First-principles data

We ran DD-r2SCANH with spin-orbit coupling on As4S4 [No. 15] and found that its DD-r²SCANH Eg(min. direct) − Eg(fundamental) is 0.17 eV.